{"compound": "rhombohedral ZnAlAsS", "space_group": "R3m", "system": "arsenic vacancy", "method": "r2SCAN with HSE06 band edges", "remark": "further charges may be stable", "zero-phonon line energy E_ZPL for capture of a hole by the defect with charge -1 [eV]": 1.21, "lattice reorganization energy λ (h⁺ capture, initial q = -1) [eV]": 0.66, "photoluminescence peak energy for radiative recombination of a valence-band hole with the defect in charge state -1 [eV]": 0.55, "emission bandwidth at 300 K for hole capture by a center of charge -1 [eV]": 0.45}
{"compound": "tetragonal LaRu2C2", "space_group": "I4/mmm", "method": "r²SCAN", "average volume per atom [Å³/atom]": 15}